Simulation summary

| compound | space group | system | measured | method | remark | net magnetic moment μ [μB per atom] |
|---|---|---|---|---|---|---|
| OsEuNaH6 | F-43m | - | - | DFT (r2SCAN) | - | 0.67 |
| Zn3HgRb2F12 | P2_1/m | - | - | DFT (r2SCAN) | - | 0.11 |
| Ba5Bi2O2 | P4/mmm | - | - | r2SCAN+rVV10 | - | 0.00 |
| NpK2Cl7 | C2/c | - | - | r2SCAN+U | - | 0.20 |
| Cu2AgAlNi12 | P-1 | ε_biax = -1.5% in the (010) plane | - | DFT (PBEsol) | - | 0.30 |
| HgLi2K3F9 | P-3m1 | - | - | DFT (r2SCAN) | - | 0.00 |
| Ni16Sc6Si7 G-phase | - | - | - | DFT (r2SCAN) | the magnetic order is undecided | 0.03 |
| VTa2S6 | Cm | - | - | r2SCAN+rVV10 | - | 0.00 |
| MnMg2TeO6 | P1 | parallel spin configuration | - | DFT (PBEsol) | - | 0.50 |
| CuPtNi2 | Cmmm | - | - | DFT (r2SCAN) | - | 0.36 |
| FeNb5 | P4/mmm | ε_biax = +1.6% in the (001) plane | - | TASK | - | 0.12 |
| In2MgSr2N4 | P-6m2 | - | - | DFT (r2SCAN) | - | 0.00 |
| GaIr5Fe4 | P4/mmm | - | - | DFT (r2SCAN) | - | 0.00 |
| AuPd2Mn2 | C2/m | - | - | DFT (r2SCAN) | - | 0.00 |
| VAt2 | P-3m1 | - | - | r2SCAN+rVV10 | - | 0.00 |
| FeTi6S2 | P-62m | - | - | DFT (r2SCAN) | - | 0.03 |
| ZnVCe2As2O2 | P-4m2 | - | - | DFT (r2SCAN) | - | 0.62 |
| Hf2Mn2N | Cmmm | - | - | hybrid DFT (HSE06) | - | 1.41 |
| V2Ti3O9 | C2/c | - | - | hybrid DFT (HSE06) | - | 0.00 |
| PaNi3O6 | R3 | - | - | r2SCAN+U | - | 0.00 |
| Ir2Ni5Cr | Pbam | - | - | DFT (r2SCAN) | - | 0.43 |
| face-centered cubic Sr | - | - | - | PBE0 | - | 0.00 |
| full-Heusler GaMnCo2 | - | under uniaxial strain of -0.8% in the [110] direction | unstrained GaMnCo2 (cubic Heusler, Fm-3m): saturation moment per atom = 1.01 μB | DFT (r2SCAN) | - | 1.07 |
| Ti2In2O7 | C2/m | - | - | hybrid DFT (HSE06) | - | 0.00 |
| Au4Ag | I4/m | - | - | DFT (r2SCAN) | - | 0.00 |
| PuSr2LiO6 | P2_1/c | - | - | DFT (r2SCAN) | - | 0.00 |
| TlRuH2Cl8 | P-1 | - | - | r2SCAN+rVV10 | - | 0.00 |
| Ga3CuY4 | P4/mmm | - | - | DFT (r2SCAN) | - | 0.00 |
| CuYO2 | C2/m | - | - | r2SCAN+U | - | 0.00 |
| Nb2MnIr3 | Cmmm | spins parallel | - | DFT (PBEsol) | - | 0.15 |
| YGdRb2Se4 | P-3m1 | - | - | r2SCAN+rVV10 | - | 0.00 |
| Bi3CoMn | Cmmm | [001]–[010] shear strain: +5.4% | - | SOGGA11 | - | 0.77 |